According to r²SCAN+U, NiScGaO4 (Imma) has an EFG tensor eigenvalue Vzz for Ni of 0.65 ×10²¹ V/m², an EFG asymmetry parameter η at the Ni site of 0.14, an unsigned quadrupole coupling constant (QCC) of Ni of 2.56 MHz, a frequency of the uppermost Ni NQR line of 1.28 MHz, an EFG tensor eigenvalue Vzz for Sc of -1.06 ×10²¹ V/m² and an EFG asymmetry parameter η at the Sc site of 0.88. At the r²SCAN+rVV10 level, YIn3Br6 (P21/c, no. 14) shows an EFG tensor eigenvalue Vzz for Y of -0.92 ×10²¹ V/m² and an EFG asymmetry parameter η at the Y site of 0.89. At the r²SCAN level, Hf2Co4Ga3 (C2/m, no. 12) shows an EFG tensor eigenvalue Vzz for Hf of 14.1 ×10²¹ V/m², an EFG asymmetry parameter η at the Hf site of 0.26, an unsigned quadrupole coupling constant (QCC) of Hf of 1152 MHz and a frequency of the uppermost Hf NQR line of 245 MHz. At the r²SCAN level, Y4BiN3 (P63/mmc, no. 194) shows an EFG tensor eigenvalue Vzz for Bi of -60.2 ×10²¹ V/m², an EFG asymmetry parameter η at the Bi site of 0.00, an unsigned quadrupole coupling constant (QCC) of Bi of 614 MHz and a frequency of the uppermost Bi NQR line of 102 MHz.